Computed values

Calculations on nickelphosphide (Ni3P) with derived from the RPA on formation and cohesion (on r2SCAN's orbitals) yield a formation energy of a compound per P atom by the RPA of -1.43 eV.